Simulation summary

Q: What does r²SCAN give for the (10-11) ordered TaRu2Sn0.5Ge0.5 surface (space group No. 164)?
A: The γ_surf is 1.93 J m⁻².

Q: What does r²SCAN give for the (010) surface of TiIrO4 (space group Cmmm)?
A: The γ_surf is 0.97 J m⁻².